| crystal | space group | functional | D(E) averaged from about 0.2 eV below to about 0.2 eV above EF [states/eV per atom] |
|---|---|---|---|
| Hf6RuTeSe | P-6 | HSE | 0.423 |